Computed values

tritin tetraoxide (Sn3O4) (P2_1/c, no. 14), Au-on-Sn substitution (3-fold site), 1 of 12 replaced | rVV10 | substitutional energy: 4.26 eV